Computed values

MgZnSe2 (space group R3m) / r²SCAN and r²SCAN+rVV10 / highest polar LO phonon frequency: 340 1/cm
ZrCr$_{2}$O$_{8}$ (space group P$\bar{3}$m1, trigonal) / r²SCAN and r²SCAN+rVV10 (remark: has imaginary modes) / highest polar LO phonon frequency: 1096 1/cm
InLa$_{2}$SbO$_{7}$ (space group Imma, orthorhombic) / r2SCAN / highest polar LO phonon frequency: 688 1/cm
Sc$_{2}$ZnSe$_{4}$ (space group Fd$\bar{3}$m, cubic) / r2SCAN / highest polar LO phonon frequency: 308 1/cm
FeO (ferrous oxide) (space group C2/m, monoclinic) / PBEsol+U / highest polar LO phonon frequency: 621 1/cm [experimental value: FeO (cubic, Fm-3m): zone-centre LO phonon = 526.6 cm⁻¹ (298 K, Fe1-xO, phonon dispersion spectrum)]
WSrON$_{2}$ (space group P1, triclinic) / r2SCAN / highest polar LO phonon frequency: 1054 1/cm
GaZn$_{3}$B$_{6}$PO$_{12}$ (space group R3m, rhombohedral) / r2SCAN / highest polar LO phonon frequency: 1171 1/cm
Sn$_{2}$MgF$_{6}$ (space group P2$_{1}$/c, monoclinic) / r2SCAN / highest polar LO phonon frequency: 532 1/cm
RhAsS (space group Pca21) / r2SCAN / highest polar LO phonon frequency: 386 1/cm
Bi$_{2}$GeO$_{5}$ (space group Cmc2$_{1}$, orthorhombic) / r2SCAN / highest polar LO phonon frequency: 861 1/cm
garnet-type Fe$_{2}$Mn$_{3}$Ge$_{3}$O$_{12}$ / r²SCAN+U and HSE06 / highest polar LO phonon frequency: 808 1/cm
Sn$_{4}$AuRb$_{3}$ (space group Pmmn, orthorhombic) / r2SCAN / highest polar LO phonon frequency: 183 1/cm